When AsBePSi (space group Cc) is calculated with r2SCAN, the largest Pockels coefficient is 0.99 pm/V, the largest n3r is 28.1 pm/V and the largest n3r over the permittivity along the field is 2.73 pm/V. We ran HSE12s on C3NbTaW (space group P3m1) and found that its theoretical band gap is 0.00 eV. When Li3Ce3PaS8 (space group R-3m) is calculated with r2SCAN, the site moments (Ce) is 1.00 μB and the site moments (Pa) is 0.84 μB. When an Al0.125In0.875P/In0.5Ga0.5As0.875P0.125 heterostructure, (110) orientation, at the in-plane lattice constant of Al0.125In0.875P is calculated with HSE06+SOC, the electron barrier from the first layer into the second is -0.355 eV, the hole barrier from the first layer into the second is -0.474 eV, the theoretical first layer's gap is 1.665 eV and the theoretical second layer's gap is 0.836 eV.